Calculated properties

- Al8Cu (I4/mmm): r2SCAN cell volume 276.5 Å³, number of formula units Z 2
- HgCdS2 (C2): rVV10 conventional cell volume 562.8 Å³, number of formula units Z 6
- La5As4Bi (I4/mmm): r2SCAN unit cell volume (20 atoms) 624.8 Å³
- perovskite MnRbF3 (Pm-3m): PBEsol (remark: not the ground state) unit cell volume (Z = 1) 75.33 Å³